crystal; space group; functional; result
LiCs2AsS4; Cmc21; r2SCAN+rVV10; "dNN(As–S) 2.16 angstrom; dNN(Li–S) 2.38 angstrom; dNN(Cs–S) 3.47 angstrom"
SrZn2InAl; I4mm; r2SCAN meta-GGA; "dNN(Zn–Al) 2.58 angstrom; dNN(Zn–In) 2.74 angstrom; dNN(Sr–In) 3.46 angstrom"
NaCl-type TbP; -; r2SCAN meta-GGA; dNN(Tb–P) 2.85 angstrom
CaC; C2/m; r2SCAN+rVV10; "distance between nearest carbon atoms 1.28 angstrom; dNN(Ca–C) 2.45 angstrom"
BiBaS3; P212121; r2SCAN+rVV10; "distance between nearest sulfur atoms 2.11 angstrom; dNN(Bi–S) 2.55 angstrom; dNN(Ba–S) 3.09 angstrom"
CdLa2O2S2; P42/nmc; r2SCAN meta-GGA; "dNN(La–O) 2.35 angstrom; dNN(Cd–S) 2.58 angstrom"
GaPdCa; Pbcm; r2SCAN meta-GGA; "dNN(Pd–Ga) 2.59 angstrom; dNN(Ca–Pd) 2.91 angstrom"
Fe3Ir2Pt; P4/mmm; r2SCAN meta-GGA; "dNN(Fe–Ir) 2.58 angstrom; dNN(Fe–Pt) 2.68 angstrom"
YTe2; C2/m; r2SCAN+rVV10; "distance between nearest tellurium atoms 2.80 angstrom; dNN(Y–Te) 3.14 angstrom"
CuSrP2O7; P21/c; r2SCAN meta-GGA; "dNN(P–O) 1.50 angstrom; dNN(Cu–O) 1.91 angstrom; dNN(Sr–O) 2.50 angstrom"
Cu3SnBr2F6; C2/m; r2SCAN+U; "dNN(Cu–F) 1.92 angstrom; dNN(Sn–F) 1.93 angstrom; dNN(Cu–Br) 2.30 angstrom"
C9H10N3O9Sm; P-1; r2SCAN+rVV10; "dNN(O–H) 0.97 angstrom; dNN(N–H) 1.03 angstrom; dNN(C–H) 1.08 angstrom; dNN(C–O) 1.25 angstrom; distance between nearest nitrogen atoms 1.30 angstrom; dNN(C–N) 1.35 angstrom"